Calculated properties

Calculations on CaPb3I8 (R-3m) with r2SCAN+rVV10 yield a nearest neighbours (Ca–I) of 3.14 Å and a nearest neighbours (Pb–I) of 3.23 Å.

With r2SCAN, we obtain for AgAu4Zn4 (I4/m) a resistivity times mean free path along worst axis of 10.9 ×10⁻¹⁶ Ω m².

With r2SCAN with HSE06 band edges, we obtain for a vacant gallium site (Va_Ga) in MgGa2SiN4 (I-42m) an emission width at 300 K (electron capture at charge -2) of 0.55 eV.

Calculations on Bi3FeO6 (Cmc21) with r2SCAN yield a largest altermagnetic splitting of 0.15 eV, a mean altermagnetic splitting of 0.027 eV and a lead of the best altermagnetic order over the best other of 0.6 meV per magnetic atom.